| Crystal | Space group | Functional | Remark | Result |
|---|---|---|---|---|
| tungsten boride W3B2 | Immm | GGA-PBEsol | - | net magnetic moment 0.00 μB per formula unit |
| Ti-Nb compound Ti7Nb9 | P-43m | r²SCAN | - | net magnetisation 7.5 μB per formula unit |
| iron arsenide FeAs | I41md | WC | another spin order may be lower | magnetic moment 1.96 μB per formula unit |
| delafossite CuCoO2 | - | r²SCAN | - | magnetic moment 0.00 μB per formula unit |
| Nb6SiB2 | P-62m | GGA-PBE | - | total spin moment 0.00 μB per formula unit |
| GeSi7 | R3m | HSE | - | total magnetic moment per formula unit 0.00 μB |
| MnSbF8 | C2 | r2SCANh | - | magnetic moment 0.00 μB per formula unit |
| CdMnFe4O8 | F-43m | PBE+U | - | net magnetic moment 14.99 μB per formula unit |
| Ti4Ta2Nb | P-1 | r²SCAN | - | magnetic moment 0.00 μB per formula unit |
| Mo-Fe-Co-Cu compound MoFeCo3Cu3 | P-4m2 | GGA-PBE | another spin order may be lower | net moment per formula unit 4.56 μB |
| manganese cadmium germanide Mn3CdGe2 | P6/mmm | HISS | another spin order may be lower | magnetic moment 11.65 μB/formula unit |
| BiSb2As | Cm | r2SCAN+rVV10 | - | total spin moment 0.00 μB/formula unit |
| Sc-Au-Cd compound ScAuCd | P-62m | r²SCAN | - | total spin moment per formula unit 0.00 μB |
| magnesium hafnium vanadium fluoride MgHf5V4F30 | R-3 | r2SCAN+U | the magnetic order is undecided | magnetic moment 0.00 μB/formula unit |
| europium silicide EuSi2 | I4/mmm | r²SCAN | another spin order may be lower | total magnetic moment 6.80 μB per formula unit |
| Na-Cd-Pb compound Na2CdPb | F-43m | GGA-PBE | - | net magnetisation 0.00 μB per formula unit |